Calculated properties

1. Ti4Fe2O (Fd-3m): hybrid DFT (HSE06) net spin moment 0.20 μ_B/atom
2. tetragonal Ca4GeS5 (I4): DFT (r2SCAN) spontaneous polarization 13.2 μC cm⁻², barrier height for polarisation switching, upper bound 11.8 meV per atom, upper bound to the double-well depth of the polar distortion 11.8 meV per atom, ideal polarisation reversal field (upper limit) 10.3 MV/cm, energy of the nonpolar reference structure relative to the polar phase 11.8 meV per atom
3. monoclinic zirconia (P21/c), Nb_Zr-F_i complex: PBE0 (remark: Nb_Zr–F_i(+2) can rearrange into a lower defect; Nb_Zr–F_i(+2) is lower with its parts further apart; Nb_Zr–F_i can rearrange into a lower defect; the host may rearrange around Nb_Zr–F_i(+2); F_i(+1) can rearrange into a lower defect; F_i can rearrange into a lower defect) association energy for Nb_Zr[+] + F_i[+] → (Nb_Zr-F_i)[2+] (isolated defects minus complex) -0.17 eV
4. Sr2MgAl3 (R-3m): DFT (r2SCAN) nearest-neighbour bond length d(Mg–Al) 2.98 angstrom, nearest-neighbour bond length d(Sr–Al) 3.48 angstrom
5. tetragonal In3O4I (P4/mmm), on the lattice of Bi3O4I: DFT (r2SCAN) average nearest-neighbor distance 2.389 angstrom, mean distance between the In site and its first-shell neighbors 2.261 angstrom
6. SrMg (Pm-3m): DFT (r2SCAN) (remark: without LO-TO splitting) highest optical phonon frequency at Γ 171 cm^-1
7. rhombohedral Zn2AlGa3O8 (R-3m): r²SCAN+D3(BJ)-ATM minimum optical phonon frequency ω_min at the Γ point (imaginary modes negative) 134.4 cm^-1, average ε∞ 3.673, n_avg (long-wavelength limit, mean over directions) 1.916, ne − no -0.021
8. triclinic AmVSiO5 (P-1): r²SCAN+U net spin moment 0.00 μ_B/atom
9. hexagonal LaPtAs (P63/mmc): DFT (r2SCAN) calculated E_gap with SO coupling 0.00 eV
10. tetragonal Cd3HgTl4Cl4 (I-42m), -1.2% biaxial strain in the (001) plane: DFT (r2SCAN) calculated band-gap energy 0.00 eV
11. wurtzite beryllium sulfide (P63mc), +0.75% biaxial strain in the (11-20) plane: hybrid DFT (HSE06) calculated band-gap energy 4.64 eV; vs expt.: unstrained BeS (F-43m): band gap = 5.5 eV
12. monoclinic Co3PtNi2 (P2/m), +0.75% uniaxial strain along [010]: DFT (PBEsol) lattice parameter a 4.362 angstrom, unit-cell parameter b 2.563 angstrom, lattice constant c 6.117 angstrom, density ρ 11.88 g/cc, average nearest-neighbor distance 2.446 angstrom, shortest Co–neighbor distance in the first coordination shell 2.399 angstrom
13. rhombohedral NaYSe2 (R-3m), temperature: 300, mass of: Na, mass: 39.1: Boltzmann equation in r²SCAN, with Na's mass set to 39.1 κl,avg (300 K, BTE, r2SCAN, mass of one element modified) 3.46 W m⁻¹ K⁻¹, largest principal value of the r2SCAN BTE lattice thermal conductivity tensor at 300 K with the mass of one element artificially altered 4.42 W m⁻¹ K⁻¹, smallest principal component of the lattice thermal conductivity tensor at 300 K from the Boltzmann transport equation with r²SCAN and a modified mass for one element 1.54 W m⁻¹ K⁻¹, ratio of maximum to minimum directional lattice thermal conductivity at 300 K from the Boltzmann transport equation with r2SCAN and an altered atomic mass for one element 2.86, r2SCAN BTE isotope-pure κph at T = 300 K, averaged over directions, with one element assigned a different mass 3.50 W m⁻¹ K⁻¹, average phonon linewidth-to-frequency ratio at 300 K from the r2SCAN Boltzmann transport equation with the mass of one element modified 1.70 %
14. trigonal CsTlFe2I8 (P-3): hybrid DFT (HSE06) calculated band-gap energy 1.96 eV
15. C10H11Cl2NO2 (Pc): r²SCAN+rVV10 E_hull 353 meV per atom, cohesive energy 4.60 eV per atom, density ρ 1.59 g/cc
16. Li3BO3 (P21/c), Be on B's site, in the growth that favours it most: r²SCAN with HSE06 band edges (remark: further charges may be stable) ΔEf(q = +1) with the Fermi energy at the VBM 0.82 eV, ΔEf(q = 0) with the Fermi energy at the VBM 0.77 eV, ΔEf(q = -1) with the Fermi energy at the VBM 3.23 eV
17. Ba4O3 (P-43m): DFT (PBEsol) bulk modulus B0 35 GPa
18. orthorhombic Ag3Al (Imm2): DFT (r2SCAN) interband imaginary permittivity ε″ at 3 eV 7.9, interband imaginary permittivity ε″ at 5 eV 3.8
19. orthorhombic strontium bismuth niobate (Cmc21), Vac_Sr center: r²SCAN with HSE06 band edges (remark: further charges may be stable) unpaired electron number in the q = +3 state 1, unpaired electron number in the q = +2 state 0.00, unpaired electron number in the q = -2 state 0.00
20. orthorhombic MgSb3 (Pmm2): r²SCAN+rVV10 absorptive part ε2 of the interband dielectric function averaged from 800 to 2500 nm 37
21. fcc Cu (100) covered by orthorhombic ScGe (111): r²SCAN+rVV10 work of separation W_sep 2.36 J/m^2, shortest nearest-neighbor distance across the interface 2.32 angstrom, contact potential difference -0.471 eV
22. Mg4GaB4N (P-3m1): DFT (r2SCAN) density ρ 3.17 g/cc, formation energy ΔEcp relative to the most competing phases 159 meV per atom, cohesive energy 4.17 eV per atom, D(EF) 0.31 per eV per atom
23. monoclinic Ca2ZnIrO6 (C2/m): DFT (r2SCAN) electron effective mass me* at 22° to [101] 1.8 m₀, conduction-band effective mass along b 3.4 m₀, electron effective mass me* at 13° to [10−1] 3.4 m₀
24. Ni4IrN (Cmmm), (010) surface: DFT (r2SCAN) surface energy 0.78 J/m^2
25. orthorhombic YPtGe2 (Immm), conduction-band electrons: HSE06 + SOC Seebeck coefficient S at T = 300 K and doping concentration 1e+18 cm⁻³ 4 uV/K, Seebeck coefficient S at T = 300 K and doping concentration 1e+19 cm⁻³ 4 uV/K, Seebeck coefficient S at T = 300 K and doping concentration 1e+20 cm⁻³ 4 uV/K, Seebeck coefficient S at T = 300 K and doping concentration 1e+21 cm⁻³ 4 uV/K
26. monoclinic CrNi3Pd4 (C2/m): DFT (r2SCAN) average Bader volume of Cr 10.3 Å^3, average Bader volume of Ni 11.3 Å^3, average Bader volume of Pd 15.7 Å^3
27. tetragonal Ta2MoCo (P4/mmm): r²SCAN + SOC orbital magnetic moment of molybdenum with spins along c 0.003 μB, orbital magnetic moment of cobalt with spins along c 0.089 μB, orbital moment of Co for a-axis magnetisation 0.092 μB
28. orthorhombic Y4Rh3Zn (Pmmm): DFT (r2SCAN) average partial charge on yttrium by Bader partitioning 1.58 e, average partial charge on rhodium by Bader partitioning -1.74 e, average partial charge on zinc by Bader partitioning -1.10 e
29. K2Po(OH)6 (R-3): DFT (r2SCAN) O-site Vzz 9.78 ×10²¹ V/m², electric field gradient asymmetry η at the oxygen nucleus 0.79, abs(CQ) for O 6.05 MHz, position of the highest-frequency peak in the oxygen NQR spectrum 1.66 MHz, H-site Vzz 3.48 ×10²¹ V/m², electric field gradient asymmetry η at the hydrogen nucleus 0.04
30. PbCeBr6 (R-3): r²SCAN+rVV10 formation energy -1.47 eV per atom
31. BaGe2As2 (P42mc): r²SCAN+rVV10 first-order pressure coefficient of the electronic gap -6.5 meV/GPa, calculated change in band gap per unit volumetric strain 0.34 eV, calculated V(∂Eg^dir/∂V) 2.32 eV, modulus of hydrostatic compression 51.8 GPa
32. chalcopyrite copper aluminum diselenide, carriers: holes: PBEsol, with the gap widened to HSE06's high-frequency dielectric constant with the band gap corrected to the HSE06 value 6.5, static relative permittivity εr with the bandgap opened to match HSE06 8.4